Computed values

At the DFT-r2SCAN level, TiVCAs (P-6m2) shows a 3d orbital population per Ti atom (occupied states) of 2.9, a band center ε_3d − E_F of occupied Ti states of -2.77 eV, a 3d orbital population per V atom (occupied states) of 3.9, a band center ε_3d − E_F of occupied V states of -2.63 eV, a 2p orbital population per C atom (occupied states) of 3.4 and a band center ε_2p − E_F of occupied C states of -3.88 eV.

According to DFT-r2SCAN, MgAu2Ge (P21/m) has a 5d orbital population per Au atom (occupied states) of 9.7, a band center ε_5d − E_F of occupied Au states of -5.19 eV, a 4s orbital population per Ge atom (occupied states) of 1.8, a band center ε_4s − E_F of occupied Ge states of -8.59 eV, a 4p orbital population per Ge atom (occupied states) of 3.2 and a band center ε_4p − E_F of occupied Ge states of -3.82 eV.